Simulation summary

SnBaCs₂I₆ [No. 83] by PET-OMat-S (machine-learned potential) => conventional cell volume 536.3 Å³, number of formula units Z 1
AuMoTi₂ [No. 123] by HSE06 => conventional cell volume 64.72 Å³, number of formula units Z 1
rhombohedral GeSe [No. 160] by PET-MAD-S 1.6 (machine-learned potential) (remark: doubtful: it relaxed to a cell whose proportions differ from the given one's by over 8%) => conventional cell volume (hexagonal axes, Z = 3) 141.4 Å³, volume per atom 23.57 Å³
Rb5AgBi2 [R-3m] by r2SCAN+rVV10 => conventional cell volume (hexagonal axes) 1015 Å³, number of atoms in the cell 24, volume per atom 42.30 Å³
Pt₂HfSr [No. 123] by LDA => conventional cell volume 80.18 Å³, number of formula units Z 1
SiGe [P3m1] by PET-MAD-S 1.6 (machine-learned potential) => conventional cell volume 171.4 Å³, number of atoms in the cell 8
In₇As₂Sb₅ [No. 160] by PBEsol => conventional cell volume (hexagonal axes, Z = 3) 1376 Å³
half-Heusler AuLiSb by r2SCAN => conventional cell volume 253.2 Å³, number of formula units Z 4